- trigonal MgZnSe2 [P3m1, trigonal]: PBE cell volume 208.0 Å³, number of atoms in the cell 8